AlRb₆Sb₃ (space group P2₁/m); r2SCAN+rVV10; unit-cell volume (Z = 2) 793.8 Å³
C₁₃H₁₈N₂O₃ (space group P2₁); r2SCAN+rVV10; unit-cell volume (72 atoms) 633.6 Å³
Ga₅MgO₈ (space group F-43m); r2SCAN+D4; unit-cell volume (Z = 4) 591.3 Å³
CdMg₅O₆ (space group P-6m2); DFT-r2SCAN; unit-cell volume 143.2 Å³; number of atoms in the cell 12